Within r2SCAN+rVV10 shifted to the HSE06 gap, MnGeS4 in C2/m is found to have an index of refraction at 7° to the a-axis for a wavelength of 589 nm of 3.45, a n(589 nm) nearly ⊥ ab of 4.26 and a nb(589 nm) of 4.82.
Within r2SCAN+U shifted to the HSE06 gap, MnFe(PO4)2 in Pmn21 is found to have a refractive index for 589 nm light polarised parallel to the a-axis of 1.92, a nb(589 nm) of 1.97 and a refractive index along the c axis at 589 nm of 1.86.
NaCdVCl6 in P-31c was studied in r2SCAN+U+rVV10 shifted to the HSE06 gap, where its ordinary refractive index at 589 nm equals 1.87 and its refractive index along the c axis at 589 nm equals 1.83.
Na2TbHoS4 in P2/m was studied in r2SCAN shifted to the HSE06 gap, where its refractive index at 589 nm normal to the ab plane equals 2.23, its nb(589 nm) equals 2.37 and its refractive index for 589 nm light polarised parallel to the a-axis equals 2.37.
Within r2SCAN+rVV10 shifted to the HSE06 gap, Na3LaPu2Se6 in C2/m is found to have a n(589 nm) nearly ⊥ ab of 2.27, an index of refraction at 5° to the a-axis for a wavelength of 589 nm of 2.53 and a nb(589 nm) of 2.56.
Within r2SCAN shifted to the HSE06 gap, KLi4AlO4 in P21/c is found to have a refractive index (589 nm, 29° from c) of 1.61, an index of refraction at 48° to the a-axis for a wavelength of 589 nm of 1.61 and a nb(589 nm) of 1.62.
Within r2SCAN shifted to the HSE06 gap+SOC, Tl3Pb2SbS6 in C2/m is found to have a refractive index (589 nm, 34° from c) of 3.16, a nb(589 nm) of 3.46 and an index of refraction at 17° to the a-axis for a wavelength of 589 nm of 3.54.
SrAl4Se7 in Pmn21 was studied in r2SCAN+rVV10 shifted to the HSE06 gap, where its refractive index for 589 nm light polarised parallel to the a-axis equals 2.46, its nb(589 nm) equals 2.41 and its refractive index along the c axis at 589 nm equals 2.41.